Q: What does r2SCAN meta-GGA give for YCr2Si2 (I4/mmm)?
A: The total spin moment per formula unit is 0.00 μB.